Computed values

When La2Mg (I4/mmm, No. 139) is calculated with DFT (r2SCAN), the bulk modulus B is 30 GPa.